Computed values

ZrBaO3 [Imma]; DFT (r2SCAN); c-axis hole mass mh,c: 2.0 m_0; a-axis hole mass mh,a: 2.0 m_0; hole effective mass along [010]: 2.1 m_0
GdCaLiS3 [C2/m]; DFT (r2SCAN); mh* at 13° from [101]: 0.54 m_0; mh* at 26° from [10−1]: 2.5 m_0; hole effective mass along [010]: 5.0 m_0
SnCu2I4 [C2/m]; r2SCAN+rVV10; mh* at 23° from [101]: 0.74 m_0; hole effective mass along [010]: 1.3 m_0; mh* at 12° from [10−1]: 1.7 m_0
Cu6OF11 [P1]; DFT (r2SCAN); mh* at 22° from [110]: 3.3 m_0; mh* at 2° from [1−10]: 8.0 m_0
TiZnSb2O6 [Pm]; DFT (r2SCAN); hole effective mass along [010]: 1.3 m_0; hole band mass in a direction inclined at 16° to [001]: 4.0 m_0; hole effective mass at 16 degrees from the direction perpendicular to the bc plane: 8.9 m_0
MnZnSe2 [P3m1]; DFT (r2SCAN); hole effective mass in the ab plane: 3.2 m_0; c-axis hole mass mh,c: 1.7 m_0
LaRhF6 [R-3]; DFT (r2SCAN); hole effective mass in the ab plane: 30 m_0; c-axis hole mass mh,c: 14 m_0
Y(CH3ON)2(HCO2)3 [C2]; DFT (r2SCAN); hole effective mass at 13° from the normal to the ab plane: 2.6 m_0; hole effective mass along [010]: 8.9 m_0; hole effective mass mh* at 13° from [100]: 12 m_0
C17H13BF2N2O [P-1]; r2SCAN+rVV10; hole effective mass mh* at 4° from [100]: 7.9 m_0; mh* at 21° from [1−1−1]: 21 m_0
TaHPo2 [R3m]; r2SCAN+rVV10; hole effective mass in the ab plane: 0.51 m_0; c-axis hole mass mh,c: 3.2 m_0
K2Li2TeSe [P4mm]; r2SCAN+rVV10; hole effective mass in the ab plane: 0.75 m_0
α-V2Sr2O7; DFT (r2SCAN); hole effective mass at 20° from the b axis: 20 m_0; hole effective mass mh* at 21° from [100]: 33 m_0
CdLa2B10O19 [C2]; DFT (r2SCAN); hole effective mass at 25° from the normal to the ab plane: 10 m_0; hole effective mass along [010]: 25 m_0; mh* at 14° from [10−1]: 30 m_0
C18H12N2NiO4 [C2/m]; r2SCAN+rVV10; hole effective mass along [010]: 29 m_0; hole band mass in a direction inclined at 8° to [001]: 39 m_0
V3OF7 [C2221]; r2SCAN+U; a-axis hole mass mh,a: 6.4 m_0; c-axis hole mass mh,c: 10 m_0
C20H10O18Sm2 [P-1]; r2SCAN+rVV10; hole effective mass at 2° from the b axis: 4.6 m_0